1. Ba2Ca2SbAsO (space group I4mm): r2SCAN+rVV10 vibrational entropy (50 K) 35.0 J/(mol K), vibrational entropy (100 K) 100.1 J/(mol K), vibrational entropy (200 K) 197.4 J/(mol K), vibrational entropy (298 K) 261.8 J/(mol K), vibrational entropy (600 K) 380.1 J/(mol K), vibrational entropy (1000 K) 468.3 J/(mol K)
2. manganese sulfate (MnSO4) (space group Cmcm): r2SCAN+U vibrational entropy (50 K) 7.8 J/(mol K), vibrational entropy (100 K) 30.0 J/(mol K), vibrational entropy (200 K) 73.2 J/(mol K), vibrational entropy (298 K) 108.6 J/(mol K), vibrational entropy (600 K) 189.0 J/(mol K), vibrational entropy (1000 K) 258.0 J/(mol K) [measured: standard entropy 112.1 J/(mol K) (orthorhombic)]
3. AgPtF6 (space group P-1): r²SCAN vibrational entropy (50 K) 28.0 J/(mol K), vibrational entropy (100 K) 73.6 J/(mol K), vibrational entropy (200 K) 153.6 J/(mol K), vibrational entropy (298 K) 215.2 J/(mol K), vibrational entropy (600 K) 340.8 J/(mol K), vibrational entropy (1000 K) 439.2 J/(mol K)
4. Na4CoTeO6 (space group P2/c): r2SCAN+U vibrational entropy (50 K) 12 J/(mol K), vibrational entropy (100 K) 53 J/(mol K), vibrational entropy (200 K) 154 J/(mol K), vibrational entropy (298 K) 240 J/(mol K), vibrational entropy (600 K) 425 J/(mol K), vibrational entropy (1000 K) 571 J/(mol K)
5. K2AuPO4 (space group P2_1/m): r²SCAN vibrational entropy (50 K) 29.6 J/(mol K), vibrational entropy (100 K) 79.2 J/(mol K), vibrational entropy (200 K) 155.2 J/(mol K), vibrational entropy (298 K) 211.2 J/(mol K), vibrational entropy (600 K) 328.0 J/(mol K), vibrational entropy (1000 K) 424.0 J/(mol K)
6. CaMnFeF6 (space group P4_2nm): r2SCAN+U vibrational entropy (50 K) 18.0 J/(mol K), vibrational entropy (100 K) 65.7 J/(mol K), vibrational entropy (200 K) 161.1 J/(mol K), vibrational entropy (298 K) 234.9 J/(mol K), vibrational entropy (600 K) 380.7 J/(mol K), vibrational entropy (1000 K) 492.3 J/(mol K)
7. Mg4AgZn (space group I422): r²SCAN vibrational entropy (50 K) 20.4 J/(mol K), vibrational entropy (100 K) 68.4 J/(mol K), vibrational entropy (200 K) 148.8 J/(mol K), vibrational entropy (298 K) 204.0 J/(mol K), vibrational entropy (600 K) 305.4 J/(mol K), vibrational entropy (1000 K) 381.0 J/(mol K)
8. MnOF (space group P4_12_12): r2SCAN+U vibrational entropy (50 K) 2.1 J/(mol K), vibrational entropy (100 K) 11.1 J/(mol K), vibrational entropy (200 K) 35.4 J/(mol K), vibrational entropy (298 K) 56.7 J/(mol K), vibrational entropy (600 K) 102.6 J/(mol K), vibrational entropy (1000 K) 139.2 J/(mol K)
9. MnPt3Se8 (space group R-3m): r2SCAN+rVV10 vibrational entropy (50 K) 48 J/(mol K), vibrational entropy (100 K) 142 J/(mol K), vibrational entropy (200 K) 302 J/(mol K), vibrational entropy (298 K) 412 J/(mol K), vibrational entropy (600 K) 614 J/(mol K), vibrational entropy (1000 K) 766 J/(mol K)
10. BaCuO2 (space group Cmcm): r²SCAN vibrational entropy (50 K) 12.8 J/(mol K), vibrational entropy (100 K) 36.4 J/(mol K), vibrational entropy (200 K) 78.0 J/(mol K), vibrational entropy (298 K) 110.0 J/(mol K), vibrational entropy (600 K) 174.4 J/(mol K), vibrational entropy (1000 K) 224.0 J/(mol K)
11. ScNi5 (space group P6/mmm): r²SCAN vibrational entropy (50 K) 12.0 J/(mol K), vibrational entropy (100 K) 50.4 J/(mol K), vibrational entropy (200 K) 123.6 J/(mol K), vibrational entropy (298 K) 176.4 J/(mol K), vibrational entropy (600 K) 276.0 J/(mol K), vibrational entropy (1000 K) 351.6 J/(mol K)
12. lanthanum oxyorthosilicate (La2SiO5) (space group C2/c): r²SCAN vibrational entropy (50 K) 16.8 J/(mol K), vibrational entropy (100 K) 52.8 J/(mol K), vibrational entropy (200 K) 120.8 J/(mol K), vibrational entropy (298 K) 176.0 J/(mol K), vibrational entropy (600 K) 293.6 J/(mol K), vibrational entropy (1000 K) 389.6 J/(mol K)
13. Ba3Si6O9N4 (space group P3): r²SCAN vibrational entropy (50 K) 33 J/(mol K), vibrational entropy (100 K) 106 J/(mol K), vibrational entropy (200 K) 251 J/(mol K), vibrational entropy (298 K) 376 J/(mol K), vibrational entropy (600 K) 671 J/(mol K), vibrational entropy (1000 K) 926 J/(mol K)
14. MgZnTe2 (space group R3m): r2SCAN+rVV10 vibrational entropy (50 K) 27.6 J/(mol K), vibrational entropy (100 K) 65.6 J/(mol K), vibrational entropy (200 K) 121.2 J/(mol K), vibrational entropy (298 K) 158.4 J/(mol K), vibrational entropy (600 K) 226.0 J/(mol K), vibrational entropy (1000 K) 276.8 J/(mol K)
15. vanadium pentoxide (V2O5) (space group Cc): r²SCAN vibrational entropy (100 K) 37.1 J/(mol K), vibrational entropy (200 K) 90.3 J/(mol K), vibrational entropy (298 K) 135.1 J/(mol K), vibrational entropy (600 K) 235.2 J/(mol K), vibrational entropy (1000 K) 318.5 J/(mol K) [measured: V2O5 (orthorhombic, Pmmn): standard entropy 131 J/(mol K) (298 K)]
16. spinel CuRh2S4 (space group Fd-3m): r²SCAN vibrational entropy (50 K) 12.6 J/(mol K), vibrational entropy (100 K) 48.3 J/(mol K), vibrational entropy (200 K) 123.9 J/(mol K), vibrational entropy (298 K) 182.0 J/(mol K), vibrational entropy (600 K) 296.8 J/(mol K), vibrational entropy (1000 K) 384.3 J/(mol K)
17. rubidium tetrathiotungstate (Rb2WS4) (space group Pnma): r2SCAN+rVV10 vibrational entropy (50 K) 56.0 J/(mol K), vibrational entropy (100 K) 123.9 J/(mol K), vibrational entropy (200 K) 216.3 J/(mol K), vibrational entropy (298 K) 277.2 J/(mol K), vibrational entropy (600 K) 393.4 J/(mol K), vibrational entropy (1000 K) 480.9 J/(mol K)
18. La3VO6 (space group Cmc21): r2SCAN+U vibrational entropy (50 K) 19 J/(mol K), vibrational entropy (100 K) 67 J/(mol K), vibrational entropy (200 K) 165 J/(mol K), vibrational entropy (298 K) 242 J/(mol K), vibrational entropy (600 K) 401 J/(mol K), vibrational entropy (1000 K) 524 J/(mol K)
19. CaAl2C2 (space group P-3m1): r²SCAN vibrational entropy (50 K) 1.5 J/(mol K), vibrational entropy (100 K) 10.5 J/(mol K), vibrational entropy (200 K) 41.5 J/(mol K), vibrational entropy (298 K) 72.5 J/(mol K), vibrational entropy (600 K) 145.0 J/(mol K), vibrational entropy (1000 K) 205.0 J/(mol K)
20. khatyrkite (copper dialuminide) (CuAl2): r²SCAN vibrational entropy (50 K) 4.2 J/(mol K), vibrational entropy (100 K) 20.7 J/(mol K), vibrational entropy (200 K) 55.8 J/(mol K), vibrational entropy (298 K) 81.9 J/(mol K), vibrational entropy (600 K) 131.7 J/(mol K), vibrational entropy (1000 K) 169.5 J/(mol K)
21. SrAu2F8 (space group I-4): r²SCAN vibrational entropy (50 K) 52 J/(mol K), vibrational entropy (100 K) 123 J/(mol K), vibrational entropy (200 K) 241 J/(mol K), vibrational entropy (298 K) 328 J/(mol K), vibrational entropy (600 K) 502 J/(mol K), vibrational entropy (1000 K) 637 J/(mol K)
22. Cu8O7 (space group I-4m2): r²SCAN vibrational entropy (50 K) 30 J/(mol K), vibrational entropy (100 K) 100 J/(mol K), vibrational entropy (200 K) 236 J/(mol K), vibrational entropy (298 K) 345 J/(mol K), vibrational entropy (600 K) 576 J/(mol K), vibrational entropy (1000 K) 760 J/(mol K)
23. NiSeO2 (space group P1): r2SCAN+U vibrational entropy (100 K) 32.0 J/(mol K), vibrational entropy (200 K) 70.4 J/(mol K), vibrational entropy (298 K) 100.4 J/(mol K), vibrational entropy (600 K) 162.0 J/(mol K), vibrational entropy (1000 K) 211.2 J/(mol K)
24. CaZnCoF6 (space group P-31c): r2SCAN+U vibrational entropy (50 K) 15.3 J/(mol K), vibrational entropy (100 K) 58.5 J/(mol K), vibrational entropy (200 K) 150.3 J/(mol K), vibrational entropy (298 K) 222.3 J/(mol K), vibrational entropy (600 K) 368.1 J/(mol K), vibrational entropy (1000 K) 479.7 J/(mol K)